Calculated properties

Ni2NbSn [Fm-3m], (111) surface, no spin by r2SCAN → WF 4.82 eV
Al2In3As3Sb2 [R3m, No. 160], +1.5% biaxial strain in the (10-10) plane by HSE12s+SOC → cell volume per atom 29.2 Å3/atom